SrScPt$_2$Zn in No. 119; r²SCAN; E$_{hull}$: 33 meV atom⁻¹; atomisation energy per atom: 4.69 eV per atom; DOS at the Fermi level: 0.43 per eV per atom; unrenormalised electronic heat capacity coefficient: 5.05 mJ/(mol K²); ρ: 9.22 g/cc; SOC-corrected formation energy: -0.936 eV per atom
Sc$_2$AsSe in No. 123; GGA-PBEsol; lowest zone-center optical phonon frequency (negative if imaginary): 95.29 cm-1; average linear CTE at 300 K: 11.82 ppm/K; linear thermal expansion coefficient perpendicular to the c axis at 300 K: 12.04 ppm/K; linear thermal expansivity along c at 300 K: 11.39 ppm/K; Grüneisen parameter at 300 K: 1.665; heat capacity at 300 K under constant pressure: 96.08 J/(mol K)
ScCrMnC$_2$ in No. 12; r²SCAN; E$_{hull}$: 104 meV atom⁻¹; atomisation energy per atom: 5.42 eV per atom; DOS at the Fermi level: 0.31 per eV per atom; unrenormalised electronic heat capacity coefficient: 3.70 mJ/(mol K²); ρ: 5.16 g/cc
SrNi$_2$In in No. 194; r²SCAN; E$_{hull}$: 85 meV atom⁻¹; atomisation energy per atom: 3.57 eV per atom; DOS at the Fermi level: 0.65 per eV per atom; unrenormalised electronic heat capacity coefficient: 6.08 mJ/(mol K²); ρ: 6.10 g/cc
SrMn$_3$(PO$_4$)$_3$ in No. 74; r2SCAN+U; constant-volume heat capacity at 50 K: 48 J/(mol K); constant-volume heat capacity at 100 K: 139 J/(mol K); constant-volume heat capacity at 200 K: 255 J/(mol K); constant-volume heat capacity at 298 K: 323 J/(mol K); constant-volume heat capacity at 600 K: 416 J/(mol K); constant-volume heat capacity at 1000 K: 450 J/(mol K)
Ca2MnIr4P3 in P-4m2; r²SCAN; E$_{hull}$: 64 meV atom⁻¹; atomisation energy per atom: 5.49 eV per atom; DOS at the Fermi level: 0.35 per eV per atom; unrenormalised electronic heat capacity coefficient: 8.2 mJ/(mol K²); ρ: 10.2 g/cc; SOC-corrected formation energy: -0.867 eV per atom
LaPdAgSn$_2$ in No. 119; r²SCAN; E$_{hull}$: 56 meV atom⁻¹; atomisation energy per atom: 4.12 eV per atom; DOS at the Fermi level: 0.38 per eV per atom; unrenormalised electronic heat capacity coefficient: 4.45 mJ/(mol K²); ρ: 8.24 g/cc; SOC-corrected formation energy: -0.639 eV per atom
Hf2ZnIn in I4/mmm; r²SCAN; E$_{hull}$: 62 meV atom⁻¹; atomisation energy per atom: 4.35 eV per atom; DOS at the Fermi level: 0.69 per eV per atom; unrenormalised electronic heat capacity coefficient: 6.52 mJ/(mol K²); ρ: 11.39 g/cc; SOC-corrected formation energy: -0.204 eV per atom